Calculated properties

C22H26CdN8O6 (P-1, #2) by r2SCAN+rVV10 => 2p orbital population per N atom (occupied states) 3.3, nitrogen 2p band centre (filled states only, valence band top at zero) -5.51 eV, 1s orbital population per H atom (occupied states) 0.7, hydrogen 1s band centre (filled states only, valence band top at zero) -5.59 eV
calcium magnesium silicide Ca7Mg6Si14 (P6/mmm, #191) by r2SCAN => 3p orbital population per Si atom (occupied states) 3.7, centroid of the occupied Si 3p PDOS (E_F = 0) -2.82 eV
intermetallic Y6Cu5Al (Cmmm, #65) by r2SCAN => 4d orbital population per Y atom (occupied states) 2.2, centroid of the occupied Y 4d PDOS (E_F = 0) -2.02 eV, 3d orbital population per Cu atom (occupied states) 9.7, centroid of the occupied Cu 3d PDOS (E_F = 0) -3.16 eV, 3p orbital population per Al atom (occupied states) 2.5, centroid of the occupied Al 3p PDOS (E_F = 0) -1.98 eV
LaIrAs (P63/mmc) by r2SCAN => 5d orbital population per La atom (occupied states) 2.0, centroid of the occupied La 5d PDOS (E_F = 0) -2.72 eV, 4f orbital population per La atom (occupied states) 0.2, centroid of the occupied La 4f PDOS (E_F = 0) -1.69 eV, 5d orbital population per Ir atom (occupied states) 8.1, centroid of the occupied Ir 5d PDOS (E_F = 0) -2.47 eV
rubidium thorium molybdenum oxide Rb4ThMo4O16 (C2/c, #15) by r2SCAN => 4p orbital population per Rb atom (occupied states) 6.0, rubidium 4p band centre (filled states only, valence band top at zero) -8.19 eV, 6d orbital population per Th atom (occupied states) 1.3, thorium 6d band centre (filled states only, valence band top at zero) -3.22 eV, 5f orbital population per Th atom (occupied states) 0.6, thorium 5f band centre (filled states only, valence band top at zero) -1.97 eV
CCsN5O2 (C2/c, #15) by r2SCAN => 5p orbital population per Cs atom (occupied states) 6.0, cesium 5p band centre (filled states only, valence band top at zero) -5.37 eV, 2p orbital population per C atom (occupied states) 2.1, carbon 2p band centre (filled states only, valence band top at zero) -4.46 eV, 2p orbital population per O atom (occupied states) 4.4, oxygen 2p band centre (filled states only, valence band top at zero) -2.88 eV
intermetallic LaAlSn (I41md, #109) by r2SCAN => 5d orbital population per La atom (occupied states) 2.2, centroid of the occupied La 5d PDOS (E_F = 0) -2.02 eV, 4f orbital population per La atom (occupied states) 0.1, centroid of the occupied La 4f PDOS (E_F = 0) -1.77 eV, 3p orbital population per Al atom (occupied states) 2.1, centroid of the occupied Al 3p PDOS (E_F = 0) -3.18 eV
As2F12Ni (P-1, #2) by r2SCAN+U+rVV10 => 3d orbital population per Ni atom (occupied states) 8.1, nickel 3d band centre (filled states only, valence band top at zero) -1.44 eV, 4s orbital population per As atom (occupied states) 0.6, arsenic 4s band centre (filled states only, valence band top at zero) -9.02 eV, 4p orbital population per As atom (occupied states) 0.9, arsenic 4p band centre (filled states only, valence band top at zero) -5.12 eV
C8H10Br2Cl4N6O2Pd (P-1, #2) by r2SCAN+rVV10 => 2p orbital population per N atom (occupied states) 3.4, nitrogen 2p band centre (filled states only, valence band top at zero) -6.13 eV, 1s orbital population per H atom (occupied states) 0.5, hydrogen 1s band centre (filled states only, valence band top at zero) -7.65 eV, 4p orbital population per Br atom (occupied states) 4.9, bromine 4p band centre (filled states only, valence band top at zero) -2.74 eV
intermetallic FeNiRh (I4mm, #107) by r2SCAN => 3d orbital population per Fe atom (occupied states) 6.5, centroid of the occupied Fe 3d PDOS (E_F = 0) -3.77 eV, 3d orbital population per Ni atom (occupied states) 8.8, centroid of the occupied Ni 3d PDOS (E_F = 0) -2.55 eV, 4d orbital population per Rh atom (occupied states) 8.4, centroid of the occupied Rh 4d PDOS (E_F = 0) -2.91 eV
bismuth titanium oxide Bi25TiO39 (P1, #1) by r2SCAN+U => 6s orbital population per Bi atom (occupied states) 1.7, centroid of the occupied Bi 6s PDOS (E_F = 0) -11.13 eV, 6p orbital population per Bi atom (occupied states) 1.4, centroid of the occupied Bi 6p PDOS (E_F = 0) -6.19 eV, 3d orbital population per Ti atom (occupied states) 2.0, centroid of the occupied Ti 3d PDOS (E_F = 0) -5.45 eV
BaRhIn (Pnma) by r2SCAN => 5p orbital population per In atom (occupied states) 2.1, centroid of the occupied In 5p PDOS (E_F = 0) -2.39 eV
La2Pt2Au (P4/mbm) by r2SCAN => 5d orbital population per Au atom (occupied states) 9.7, centroid of the occupied Au 5d PDOS (E_F = 0) -4.29 eV
intermetallic TiNb5Rh6 (Immm, #71) by r2SCAN => 3d orbital population per Ti atom (occupied states) 2.7, centroid of the occupied Ti 3d PDOS (E_F = 0) -3.00 eV, 4d orbital population per Nb atom (occupied states) 4.1, centroid of the occupied Nb 4d PDOS (E_F = 0) -2.82 eV, 4d orbital population per Rh atom (occupied states) 8.2, centroid of the occupied Rh 4d PDOS (E_F = 0) -3.44 eV
La3Au2As4 (C2/m) by r2SCAN+rVV10 => 5d orbital population per La atom (occupied states) 2.0, 4f orbital population per La atom (occupied states) 0.2, centroid of the occupied La 4f PDOS (E_F = 0) -1.47 eV, 5d orbital population per Au atom (occupied states) 9.6, centroid of the occupied Au 5d PDOS (E_F = 0) -4.52 eV, 4s orbital population per As atom (occupied states) 1.6
zinc manganese chromium sulfide ZnMnCr4S8 (F-43m, #216) by r2SCAN => 3d orbital population per Zn atom (occupied states) 10, zinc 3d band centre (filled states only, valence band top at zero) -6.84 eV, 3d orbital population per Mn atom (occupied states) 5.3, manganese 3d band centre (filled states only, valence band top at zero) -2.62 eV, 3d orbital population per Cr atom (occupied states) 4.7, chromium 3d band centre (filled states only, valence band top at zero) -2.25 eV